Computed values

At the PET-OMat-S (machine-learned potential) level, La2CoRhO6 (space group R-3) shows an elastic constant C44 of 43.78 GPa, a Poisson's ratio (Hill average) of 0.358, a longitudinal speed of sound in a polycrystal of 5.339 km/s, a transverse speed of sound in a polycrystal of 2.507 km/s and an elastic Debye temperature of 362.4 K. At the SevenNet-l3i5 (machine-learned potential) level, Ce2CuO4 (space group I4/mmm) shows an elastic constant C44 of 18.54 GPa, a Poisson's ratio (Hill average) of 0.349, a longitudinal speed of sound in a polycrystal of 5.031 km/s, a transverse speed of sound in a polycrystal of 2.424 km/s and an elastic Debye temperature of 341.1 K. According to PET-OMat-S (machine-learned potential), VCoAs (space group P4/nmm) has an elastic constant C44 of 31.09 GPa, a highest zone-centre vibration of the computed cell of 304.7 cm⁻¹ and a Poisson's ratio (Hill average) of 0.386. According to MACE-MPA-0 (machine-learned potential), SrTiB4 (space group P6/mmm) has an elastic constant C44 of 126.2 GPa, a Poisson's ratio (Hill average) of 0.172, a longitudinal speed of sound in a polycrystal of 8.891 km/s, a transverse speed of sound in a polycrystal of 5.595 km/s and an elastic Debye temperature of 834.9 K. According to Stillinger-Weber (force field), ordered HgS0.75Se0.25 (space group P-4m2) has an elastic constant C44 of 27.42 GPa, a Poisson's ratio (Hill average) of 0.341, a longitudinal speed of sound in a polycrystal of 3.458 km/s, a transverse speed of sound in a polycrystal of 1.698 km/s and an elastic Debye temperature of 192.0 K. At the PET-MAD-S 1.6 (machine-learned potential) level, ordered Sn0.75Ge0.25Se (space group R3m) shows an elastic constant C44 of 15.06 GPa, a Poisson's ratio (Hill average) of 0.214, a longitudinal speed of sound in a polycrystal of 2.198 km/s, a transverse speed of sound in a polycrystal of 1.325 km/s and an elastic Debye temperature of 143.1 K. According to MACE-MPA-0 (machine-learned potential), Y2NiGa (space group P4/mmm) has an elastic constant C44 of 38.57 GPa, a Poisson's ratio (Hill average) of 0.285, a longitudinal speed of sound in a polycrystal of 4.415 km/s, a transverse speed of sound in a polycrystal of 2.422 km/s and an elastic Debye temperature of 289.8 K. According to EAM (force field), Pt5Pd (space group P4/mmm) has an elastic constant C44 of 78.91 GPa, a Poisson's ratio (Hill average) of 0.394, a longitudinal speed of sound in a polycrystal of 4.247 km/s, a transverse speed of sound in a polycrystal of 1.780 km/s and an elastic Debye temperature of 243.2 K. At the PET-MAD-S 1.6 (machine-learned potential) level, Sc2Cu2Sn (space group P4/mbm) shows an elastic constant C44 of 57.24 GPa, a Poisson's ratio (Hill average) of 0.306, a longitudinal speed of sound in a polycrystal of 4.563 km/s, a transverse speed of sound in a polycrystal of 2.411 km/s and an elastic Debye temperature of 306.6 K. According to PET-MAD-S 1.6 (machine-learned potential), Y3CdAl3Ge2 (space group P-62m) has an elastic constant C44 of 46.22 GPa, a Poisson's ratio (Hill average) of 0.299, a longitudinal speed of sound in a polycrystal of 4.782 km/s, a transverse speed of sound in a polycrystal of 2.562 km/s and an elastic Debye temperature of 309.0 K. At the PET-OMat-S+D3(BJ) (machine-learned potential) level, Cd2Mg2S3Se (space group R3m) shows an elastic constant C44 of 14.04 GPa, a Poisson's ratio (Hill average) of 0.366, a longitudinal speed of sound in a polycrystal of 4.525 km/s, a transverse speed of sound in a polycrystal of 2.078 km/s and an elastic Debye temperature of 239.7 K. At the MACE-MPA-0 (machine-learned potential) level, MgCd5S3Te3 (space group P3m1) shows an elastic constant C44 of 12.26 GPa, a Poisson's ratio (Hill average) of 0.346, a longitudinal speed of sound in a polycrystal of 3.501 km/s, a transverse speed of sound in a polycrystal of 1.700 km/s and an elastic Debye temperature of 180.9 K.